{"compound": "Sc4MgPd2Zn", "space_group": "R-3m", "method": "r²SCAN", "bare conduction-electron plasma energy Ep [eV]": 3.54, "minimum unscreened plasma energy over polarizations [eV]": 3.45, "lowest-energy plasmon [eV]": 12.50, "localized surface plasmon resonance quality factor −ε1/ε2 at 633 nm": 0.20, "total solar absorptance of an opaque surface [%]": 44, "VLT (10 nm film) [%]": 48}
{"compound": "GeRu₄V₃", "space_group": "R3̄m, #166", "method": "r²SCAN", "V 3d PDOS per atom integrated over occupied states": 3.8, "occupied V 3d band centre relative to EF [eV]": -2.74, "Ru 4d PDOS per atom integrated over occupied states": 7.4, "occupied Ru 4d band centre relative to EF [eV]": -3.48, "Ge 4s PDOS per atom integrated over occupied states": 1.3, "occupied Ge 4s band centre relative to EF [eV]": -10.43}
{"compound": "CuPt-ordered InGaAs2", "space_group": "R3m", "method": "HSEsol", "high-frequency dielectric constant ε∞": 11.77, "min. optical phonon freq. (Γ point) [1/cm]": 53, "highest Γ-point phonon frequency including LO–TO splitting [1/cm]": 277}
{"compound": "La₂NiRh₂", "space_group": "Cmce, #64", "method": "r²SCAN", "average interband ε₂ between 800 and 2500 nm": 38}
{"compound": "PbSe2", "space_group": "I4/mcm", "method": "r²SCAN+SOC", "remark": "The undoped crystal's own electrons and holes change the coefficient by 10 μV/K or more up to 10²⁰ per cm³ at 300 K, up to 10²⁰ at 600 K and up to 10²⁰ at 900 K, and the second set's often at heavier doping and lower temperature too. Those values, of which some even have their sign reversed, hang on the overlap, and on giving electrons and holes the same relaxation time. r2SCAN can close a real gap. HSE06 gives these bands no gap", "intrinsic Seebeck coefficient along the a axis at 300 K [uV/K]": -25, "intrinsic Seebeck coefficient along the a axis at 600 K [uV/K]": -14, "intrinsic Seebeck coefficient along the a axis at 900 K [uV/K]": -7, "intrinsic c-axis thermopower at 300 K [uV/K]": -31, "intrinsic c-axis thermopower at 600 K [uV/K]": -50, "intrinsic c-axis thermopower at 900 K [uV/K]": -64}
{"compound": "B2 RuGa", "space_group": "Pm-3m", "method": "r²SCAN0", "net magnetic moment μ [Bohr magnetons per atom]": 0.11}
{"compound": "AlAu₂Ca₈", "space_group": "C2/m, #12", "method": "r²SCAN", "Au 5d PDOS per atom integrated over occupied states": 9.8, "occupied Au 5d band centre relative to EF [eV]": -4.91, "Al 3p PDOS per atom integrated over occupied states": 3.7, "occupied Al 3p band centre relative to EF [eV]": -1.11}
{"compound": "gillespite I (BaFeO₁₀Si₄)", "method": "PBEsol", "heat of formation [eV per atom]": -2.66}
{"compound": "Ba₂O₃Sr", "space_group": "Immm, #71", "system": "+1.5% axial strain in the [010] direction", "method": "HSE06", "calculated minimum direct energy gap [eV]": 3.675}
{"compound": "ScZrAu", "space_group": "Cmcm", "method": "r²SCAN", "Fermi-level DOS including spin-orbit effects [per eV per atom]": 0.84}
{"compound": "NiTe₄V₂", "space_group": "C2/m, #12", "method": "r²SCAN", "⟨q_Bader⟩(Ni) [e]": 0.36, "⟨q_Bader⟩(V) [e]": 1.12, "⟨q_Bader⟩(Te) [e]": -0.65}
{"compound": "a-Si₃₁C₅₃O₁₀H₆ (at.%, ρ = 2.655 g/cm³)", "method": "r²SCAN+rVV10", "remark": "a learned potential made the glass; this method failed its lab check; its conductivities tend to be low", "κAF at 600 K [W/mK]": 1.28}
{"compound": "Ag₂CsKS₄Zr", "space_group": "P2, #3", "system": "+2.4% (010) biaxial strain", "method": "PBEsol", "lowest zone-center optical phonon frequency (negative if imaginary) [1/cm]": 16.79, "orientationally averaged electronic relative permittivity εr,∞": 4.763, "n_avg (long-wavelength limit, mean over directions)": 2.182}
{"compound": "rock-salt ILi", "method": "r²SCAN+D3", "bulk modulus K [GPa]": 23, "experiment": "bulk modulus 18.8 GPa (NaCl type, mean cation polyhedral modulus, equals crystal's by symmetry)"}
{"compound": "Al₂NiO₈Pt", "space_group": "Pmmm, #47", "method": "PBEsol+DMFT", "highest long-lived on-site d-electron moment in the paramagnetic (PM) phase [μB]": 0.024, "highest instantaneous on-site magnetic moment of the d electrons [μB]": 1.206, "m*/m_band": 1.008}
{"compound": "Au₄MnPd₄", "space_group": "I4/mmm, #139", "method": "r²SCAN", "DOS at the Fermi level [per eV per atom]": 0.34}